WTi3CN (space group Amm2, No. 38) by SOGGA -> volume of the unit cell (Z = 2) 146.7 Å³